We ran r2SCAN on CaAgGe in Imm2 and found that its mean Bader basin volume (Ca) is 14.0 Å³, its mean Bader basin volume (Ag) is 24.6 Å³ and its mean Bader basin volume (Ge) is 25.4 Å³.
When Nb2Ni5Te6 in P-1 is calculated with r2SCAN, the mean Bader basin volume (Ni) is 12.7 Å³, the mean Bader basin volume (Nb) is 14.4 Å³ and the mean Bader basin volume (Te) is 32.9 Å³.